Calculated properties

* La2Zr2O7 [Fd-3m], N on O's site, site 48f at 0.42 0.12 0.12, in the growth that favours it most: r2SCAN with HSE06 band edges E_f(q = +3, EF = E_VBM) -3.61 eV, E_f(q = +2, EF = E_VBM) -1.86 eV, E_f(q = 0, EF = E_VBM) 2.11 eV, E_f(q = -1, EF = E_VBM) 4.11 eV